crystal	symmetry	system	functional	remark	result
Au<sub>4</sub>Pd<sub>2</sub>Ti	C2/m	-	r2SCAN	-	bulk elastic modulus 169 GPa
VNaTeO<sub>5</sub>	P2<sub>1</sub>/c	-	r2SCAN	-	bandgap pressure coefficient α<sub>P</sub> -32.8 meV/GPa; computed V(dE_g/dV) 1.14 eV; computed direct-gap volume deformation potential a<sub>V</sub> 1.07 eV; incompressibility K 34.9 GPa
C8H12N6NiO6	P21/c	-	r2SCAN+rVV10 shifted to the HSE06 gap	-	n(589 nm) nearly ⊥ ab 1.52; refractive index n<sub>b</sub> at 589 nm 1.66; real part of the refractive index at 589 nm with the electric field 8° off the a axis 1.69
Cs<sub>2</sub>KBaPb<sub>2</sub>PoC<sub>2</sub>O<sub>6</sub>F<sub>3</sub>	P3m1	-	r2SCAN	-	E<sub>f</sub> -2.09 eV per atom
FeLa<sub>3</sub>Sb	P4mm	-	r2SCAN	without LO-TO splitting	highest-frequency Γ mode without LO–TO splitting 158 cm⁻¹
BiSrO<sub>2</sub>I	Cmcm	at T = 600 K	r2SCAN	-	heat-carrier mean free path (median) 7.2 nm; median v<sub>g</sub> of heat-carrying phonons 1.8 km s⁻¹; thermal-conductivity-weighted median phonon lifetime 4.8 ps
Li2MgCdAs2	P-4m2	-	PET-MAD-S 1.6+D3(BJ) (machine-learned potential)	-	lowest Γ-point phonon frequency excluding acoustic modes (imaginary reported as negative) 91.88 cm⁻¹; lattice thermal conductivity at 300 K, averaged over x, y and z 4.755 W/m-K; κ<sub>lat</sub> ⊥ c at 300 K 5.353 W/m-K; κ<sub>L</sub>,c(300 K) 3.559 W/m-K; average κ<sub>L</sub> at 300 K (isotopically pure) 4.861 W/m-K
thallium arsenic selenide	R3m	-	r2SCAN+rVV10	-	mean Tl on-site force constant 27 N/m; mean As on-site force constant 154 N/m; mean Se on-site force constant 76 N/m
Al<sub>2</sub>GaAgSc<sub>4</sub>	R-3m	-	r2SCAN	-	interband contribution to ε<sub>2</sub> at 3 eV 14; interband contribution to ε<sub>2</sub> at 5 eV 7.3
SrIn3	P63/mmc	-	r2SCAN	-	r.m.s. amplitude of thermal vibration of Sr along the c-axis at T = 298 K 0.140 Å; square root of the mean-square displacement (MSD) of Sr along an axis normal to c at 298 K 0.138 Å; r.m.s. amplitude of thermal vibration of In along the c-axis at T = 298 K 0.125 Å; square root of the mean-square displacement (MSD) of In along an axis normal to c at 298 K 0.160 Å
Si3C2Ge	P2	-	r2SCAN+D3(BJ)	doubtful: the average over energy may be far from the value at the Fermi level itself, and can even change the other way	D(E) averaged from about 0.4 eV below to about 0.4 eV above E<sub>F</sub> 0.069 states/eV per atom
Pd<sub>3</sub>Na<sub>2</sub>O<sub>4</sub>	Immm	ε_[001] = +1%, uniaxial	PBEsol	-	lowest Γ-point phonon frequency excluding acoustic modes (imaginary reported as negative) 74.68 cm⁻¹
MnCu<sub>2</sub>K<sub>2</sub>Te<sub>4</sub>	C2/m	-	r2SCAN + SOC	-	magnetic anisotropy constant K 2.44 MJ/m³; anisotropy energy E<sub>ani</sub> 3.7 meV per magnetic atom; total spin magnetisation (μ₀M_spin) 0.18 T
SnIn<sub>2</sub>CaO<sub>6</sub>	R3	at 12 GPa	HISS	-	computed direct band gap 5.001 eV
GaNiInF<sub>6</sub>	P312	-	HISS	without LO-TO splitting	highest-frequency Γ mode without LO–TO splitting 532 cm⁻¹
pyrite-type zinc peroxide	-	(110) biaxial strain, ε = +0.5%	PBEsol+D3	-	V/N 9.6 Å³ per atom